## GeI2La2 (space group C2/m)
MACE-MPA-0+D3(BJ) (machine-learned potential) results
conventional cell volume (Z = 2): 361.0 Å³

## W4FeIr5 (space group P4/mmm)
r2SCAN meta-GGA results
conventional cell volume (10 atoms): 145.7 Å³
volume per atom: 14.57 Å³

## N3Y2Zr (space group P-3m1)
r2SCAN meta-GGA results
conventional cell volume: 81.66 Å³
number of atoms in the cell: 6
volume per atom: 13.61 Å³

## Ag3Sr (space group Pmmn)
SOGGA results
conventional cell volume (8 atoms): 184.7 Å³

## BaAgAuZn (space group R3m)
r2SCAN meta-GGA results
conventional cell volume (hexagonal axes): 309.8 Å³
number of atoms in the cell: 12
volume per atom: 25.82 Å³

## C3NbSi2 (space group P3m1)
MACE-MPA-0 (machine-learned potential) results
conventional cell volume: 143.1 Å³
number of atoms in the cell: 12

## hexagonal close-packed Ar
SevenNet-l3i5+D3(BJ) (machine-learned potential) results
conventional cell volume (2 atoms): 81.84 Å³

## CaH6LuNa (space group P-6)
PBEsol+D3(BJ) results
conventional cell volume: 90.46 Å³
number of atoms in the cell: 9

## ordered Mg0.75Cd0.25O (space group Pmmm)
PET-OMAD-S (machine-learned potential) results
conventional cell volume (8 atoms): 83.54 Å³
volume per atom: 10.44 Å³

## CuAu-ordered Ga0.5Al0.5As (space group P-4m2)
GFN1-xTB (tight binding) results
conventional cell volume (4 atoms): 91.20 Å³

## Hf3WO8 (space group P1)
CHGNet 0.3.0 (machine-learned potential) results
conventional cell volume: 142.4 Å³
number of formula units Z: 1
volume per atom: 11.87 Å³

## GaLiO4Zn2 (space group I-42m)
PBEsol+D3(BJ) results
conventional cell volume: 180.3 Å³
number of atoms in the cell: 16
volume per atom: 11.27 Å³

## AuCuGeHgS4 (space group I-4)
DFT-LDA results
conventional cell volume (Z = 2): 325.0 Å³

## CaF6Fr2Na (space group Fm-3m)
r2SCAN meta-GGA results
conventional cell volume: 747.6 Å³
number of formula units Z: 4

## GeBi2Te4 (space group I-4m2)
DFT (PBE) results
conventional cell volume: 477.8 Å³
number of atoms in the cell: 14

## Rb2InH3 (space group P-3m1)
HSEsol results
conventional cell volume: 283.0 Å³
number of formula units Z: 2

## CdSe4Sn3 (space group R-3m)
DFT (PBEsol) results
conventional cell volume (hexagonal axes, 24 atoms): 608.3 Å³
volume per atom: 25.35 Å³

## Li2LaAlTe4 (space group I-42m)
r2SCAN+rVV10 results
conventional cell volume: 456.8 Å³
number of formula units Z: 2
volume per atom: 28.55 Å³

## Al2GaGePtSc3Sn (space group Ima2)
HSE06 hybrid DFT results
conventional cell volume: 665.2 Å³
number of atoms in the cell: 36

## FeSi-type OsSi
r2SCAN+rVV10 results
conventional cell volume (Z = 4): 106.9 Å³
volume per atom: 13.36 Å³

## Hf3VSe6Te2 (space group Pm)
r2SCAN+D3(BJ) results
conventional cell volume (Z = 1): 306.8 Å³

## TlCuFe2Se2S2 (space group P2)
r2SCAN meta-GGA results
conventional cell volume: 202.2 Å³
number of atoms in the cell: 8

## zinc-blende CdSe
DFT (PBE) results
conventional cell volume (8 atoms): 238.5 Å³

## Al2BGaN4 (space group Pm)
r2SCAN meta-GGA results
conventional cell volume: 75.48 Å³
number of formula units Z: 1

## Mn2S3Sn (space group P-3m1)
r2SCAN+rVV10 results
conventional cell volume (6 atoms): 116.1 Å³
volume per atom: 19.35 Å³

## Co4Ni2PdPt5 (space group P1)
DFT (PBEsol) results
conventional cell volume: 155.8 Å³
number of atoms in the cell: 12

## Cd4SSe3Te6Zn6 (space group Cm)
r2SCAN meta-GGA results
conventional cell volume: 1133 Å³
number of formula units Z: 2

## Cu5NiO8 (space group R-3m)
DFT (PBEsol) results
conventional cell volume (hexagonal axes): 410.9 Å³
number of formula units Z: 3

## RbRhF6 (space group R-3m)
PET-OMat-S (machine-learned potential) results
conventional cell volume (hexagonal axes, Z = 3): 414.5 Å³

## ordered Bi2Se1.5Te1.5 (space group R3m)
rev-vdW-DF2 results
conventional cell volume (hexagonal axes): 952.0 Å³
number of atoms in the cell: 30

## C11b AlCr2 (space group I4/mmm)
DFT-LDA results
conventional cell volume (6 atoms): 70.69 Å³

## BaCd2MgPd2 (space group P-3m1)
HSE06 hybrid DFT results
conventional cell volume: 147.9 Å³
number of atoms in the cell: 6
volume per atom: 24.65 Å³